{"compound": "Ba2CaGaO", "space_group": "P4/mmm, No. 123", "method": "vdW-DF3-opt1", "unit cell volume [Å³]": 138.8, "number of formula units Z": 1}
{"compound": "YAl", "space_group": "Pm-3m, No. 221", "method": "GGA-PBEsol", "unit cell volume [Å³]": 45.22, "number of atoms in the cell": 2}
{"compound": "magnesium gallate", "space_group": "R3m, No. 160", "method": "SevenNet-l3i5 (machine-learned potential)", "unit cell volume (hexagonal axes, 42 atoms) [Å³]": 448.8}
{"compound": "SmYO2Br2", "space_group": "Imma", "method": "MACE-MPA-0+D3(BJ) (machine-learned potential)", "unit cell volume (Z = 4) [Å³]": 496.5}
{"compound": "tungsten", "method": "LDA", "unit cell volume [Å³]": 30.78, "number of atoms in the cell": 2}
{"compound": "In3Sr", "space_group": "P63/mmc, No. 194", "method": "GGA-PBEsol", "unit cell volume (8 atoms) [Å³]": 216.8}
{"compound": "ScHf3Si4", "space_group": "Pm", "method": "r²SCAN", "unit cell volume [Å³]": 136.7, "number of formula units Z": 1}
{"compound": "Ba2MgAu", "space_group": "Amm2, No. 38", "method": "r²SCAN", "unit cell volume (Z = 2) [Å³]": 308.1}
{"compound": "MgAg2In", "space_group": "Fm-3m, No. 225", "method": "GGA-PBEsol", "unit cell volume (Z = 4) [Å³]": 292.6}
{"compound": "TiNbRu2", "space_group": "P4/mmm, No. 123", "method": "GGA-PBEsol", "unit cell volume [Å³]": 118.3, "number of formula units Z": 2}
{"compound": "Ba3GaAlSi2", "space_group": "Imm2, No. 44", "method": "r²SCAN", "unit cell volume [Å³]": 435.3, "number of formula units Z": 2, "volume per atom [Å³]": 31.09}
{"compound": "K2FCl", "space_group": "R-3m, No. 166", "method": "r²SCAN", "unit cell volume (hexagonal axes, Z = 3) [Å³]": 291.6}
{"compound": "barium zirconate", "space_group": "I4/mcm, No. 140", "method": "PET-OMat-S (machine-learned potential)", "remark": "doubtful", "unit cell volume (20 atoms) [Å³]": 303.8}
{"compound": "PtAl", "space_group": "P63/mmc, No. 194", "method": "OFR2", "unit cell volume (Z = 2) [Å³]": 65.99}
{"compound": "Li2PdGa", "space_group": "F-43m, No. 216", "method": "PET-OMAD-S (machine-learned potential)", "unit cell volume (Z = 4) [Å³]": 217.3, "volume per atom [Å³]": 13.58}
{"compound": "InSb3Se6", "space_group": "R3m, No. 160", "method": "PBE+D3(BJ)", "unit cell volume (hexagonal axes, 30 atoms) [Å³]": 777.8, "volume per atom [Å³]": 25.93}
{"compound": "Ca2PtSe", "space_group": "P4/mmm, No. 123", "method": "TM", "unit cell volume (4 atoms) [Å³]": 100.2}
{"compound": "AlBNP", "space_group": "Pmm2, No. 25", "method": "GGA-PBEsol", "unit cell volume [Å³]": 44.43, "number of formula units Z": 1}
{"compound": "Cu3MoO6", "space_group": "P-1", "method": "r²SCAN", "unit cell volume (20 atoms) [Å³]": 223.8}
{"compound": "HgRu2P", "space_group": "Cmcm, No. 63", "method": "PET-OMat-S (machine-learned potential)", "unit cell volume [Å³]": 253.6, "number of formula units Z": 4}
{"compound": "Zr5GeBi3", "space_group": "P63/mcm, No. 193", "method": "r²SCAN", "unit cell volume (18 atoms) [Å³]": 402.3, "volume per atom [Å³]": 22.35}
{"compound": "Li5SbO5", "space_group": "C2/m, No. 12", "method": "GGA-PBEsol", "unit cell volume [Å³]": 214.2, "number of formula units Z": 2}
{"compound": "Zr6NbN7", "space_group": "R-3m", "method": "GGA-PBEsol", "unit cell volume (hexagonal axes) [Å³]": 486.6, "number of formula units Z": 3}
{"compound": "HgSnS2", "space_group": "P4/mmm, No. 123", "method": "rVV10", "unit cell volume [Å³]": 94.48, "number of atoms in the cell": 4}